Calculated properties

Crystal  Symmetry  measured  Functional  Result
RbSrUBr6  P-31c  -  r2SCAN+U  energy above hull (E_hull) 29 meV/atom; calculated density 3.88 g/cc
Cl6 H1 Os1 Tl1  Cm, No. 8  -  r2SCAN+rVV10  energy above hull (E_hull) 55 meV/atom; cohesive energy (E_coh) 3.13 eV/atom; calculated density 4.41 g/cc; formation enthalpy with spin-orbit coupling -0.761 eV/atom
Bi1 Li1 O2  P4/nmm, No. 129  -  r2SCAN+rVV10  energy above hull (E_hull) 61 meV/atom; cohesive energy (E_coh) 4.04 eV/atom; calculated density 7.50 g/cc; formation enthalpy with spin-orbit coupling -1.482 eV/atom
Ac2MgSnO6  P21/c  -  DFT-r2SCAN  energy above hull (E_hull) 0.0 meV/atom; cohesive energy (E_coh) 5.98 eV/atom; calculated density 8.52 g/cc; formation enthalpy with spin-orbit coupling -3.066 eV/atom
alpha-triniobium octabromide  -  Nb3Br8 (β, R-3m): density = 5.404 g/cm³ (X-ray density)  r2SCAN+rVV10  energy above hull (E_hull) 0.0 meV/atom; cohesive energy (E_coh) 4.05 eV/atom; calculated density 5.37 g/cc
CdC₆O₄Cl₂·3H₂O  C2/c, No. 15  -  r2SCAN+rVV10  energy above hull (E_hull) 218 meV/atom; cohesive energy (E_coh) 4.62 eV/atom; calculated density 2.59 g/cc
Mg3 N6 Ti2 V1  P1̄, No. 2  -  DFT-r2SCAN  energy above hull (E_hull) 20 meV/atom; cohesive energy (E_coh) 5.42 eV/atom; calculated density 4.35 g/cc
CsBC3ClF9  P213  -  DFT-r2SCAN  energy above hull (E_hull) 345 meV/atom; cohesive energy (E_coh) 4.41 eV/atom; calculated density 2.81 g/cc
Br8 Hg1 Tl1 V2  P1, No. 1  -  r2SCAN+U+rVV10  energy above hull (E_hull) 181 meV/atom; calculated density 4.83 g/cc; formation enthalpy with spin-orbit coupling -0.750 eV/atom
Ba1 Cu1 F5  Imma, No. 74  -  DFT-r2SCAN  energy above hull (E_hull) 48 meV/atom; cohesive energy (E_coh) 4.24 eV/atom; calculated density 4.61 g/cc
La1 P1 S4  I4₁/acd, No. 142  -  r2SCAN+rVV10  energy above hull (E_hull) 0.0 meV/atom; cohesive energy (E_coh) 4.68 eV/atom; calculated density 3.35 g/cc
Br12 Fe1 Sc7  R3̄, No. 148  -  r2SCAN+rVV10  energy above hull (E_hull) 0.0 meV/atom; cohesive energy (E_coh) 4.25 eV/atom; calculated density 4.22 g/cc
C2H6K3O8P  P-1  -  r2SCAN+rVV10  energy above hull (E_hull) 66 meV/atom; cohesive energy (E_coh) 4.46 eV/atom; calculated density 2.14 g/cc
Np1 S6 Sb3  P2₁/m, No. 11  -  r2SCAN+rVV10  energy above hull (E_hull) 14 meV/atom; cohesive energy (E_coh) 3.94 eV/atom; calculated density 5.32 g/cc; formation enthalpy with spin-orbit coupling -0.740 eV/atom
Li3 Mg2 Np1 S6  C2/m, No. 12  -  DFT-r2SCAN  energy above hull (E_hull) 22 meV/atom; cohesive energy (E_coh) 4.11 eV/atom; calculated density 3.76 g/cc; formation enthalpy with spin-orbit coupling -1.593 eV/atom
B2 F8 Na1  C2/m, No. 12  -  r2SCAN+rVV10  energy above hull (E_hull) 75 meV/atom; cohesive energy (E_coh) 4.67 eV/atom; calculated density 2.46 g/cc